Calculated properties

| Compound | Symmetry | Method | Remark | Result |
|---|---|---|---|---|
| Lu₅Mn₂O₁₂ | C2/m | PBE | - | magnetic moment 0.00 μB per formula unit |
| B2 LiMg | Pm-3m | r²SCAN | - | total spin moment 0.00 μB/formula unit |
| Li₆Pt₂N₃ | Amm2 | r²SCAN | - | total magnetic moment 0.00 μB/formula unit |
| Ti₂AgAl₃ | R-3m | TPSS | - | total spin moment per formula unit 1.32 μB |
| ZnMnNiO₄ | P4₃22 | PBE+U | another spin order may be lower | net magnetic moment 1.00 μB/formula unit |
| LiGdCu₂As₂ | P-3m1 | r²SCAN | the magnetic order is undecided | total magnetic moment 7.00 μB per formula unit |
| LiAs₃Se₅ | P-1 | r²SCAN | - | net moment 0.00 μB per formula unit |
| tetragonal Nb₅Ge₃ | - | r2SCAN+rVV10 | - | magnetic moment 0.00 μB per formula unit |
| HfZrMoO₆ | P1 | r²SCAN | another spin order may be lower | total magnetic moment 2.00 μB/formula unit |
| RuRh2Ge2 | P3m1 | r²SCAN | - | magnetic moment 0.00 μB per formula unit |
| NaBVO4 | I-4 | TPSS | another spin order may be lower | net moment per formula unit 1.00 μB |
| LaIrAs | I4₁md | r2SCAN+rVV10 | - | total spin moment per formula unit 0.00 μB |
| Sr2PtH6 | I4/mmm | r²SCAN | - | total spin moment 0.00 μB per formula unit |
| Y₃Ni₂Ga₇ | Cmmm | r²SCAN | - | total magnetic moment 0.00 μB/formula unit |
| Pb₄La₄Ti₇O₂₄ | P-3 | r2SCANh | - | total spin moment 0.00 μB/formula unit |
| CsCu₂NiF₉ | Cmmm | r²SCAN | - | magnetic moment 0.00 μB/formula unit |
| Al₃Si | Pm-3m | PBEsol | - | net magnetic moment per formula unit 0.00 μB |
| AgPt₂Se₂S₂ | P2/m | r2SCAN+rVV10 | - | magnetic moment per formula unit 0.00 μB |
| K₂AgCoF₆ | R-3 | r2SCAN+rVV10 | - | net moment 0.00 μB per formula unit |
| Pt₇Ag₄ | C2/m | r²SCAN | - | magnetic moment 0.00 μB per formula unit |
| CoAg₃ | Pm-3m | HSE06 | doubtful; another spin order may be lower | total magnetic moment per formula unit 1.98 μB |
| NiCd | P4/mmm | r²SCAN | - | total spin moment per formula unit 0.00 μB |
| La2MnNi3Ge4 | P-4m2 | r²SCAN | - | total spin moment per formula unit 0.00 μB |
| rhombohedral copper scandium oxide | - | r2SCANh | - | net magnetic moment 0.00 μB/formula unit |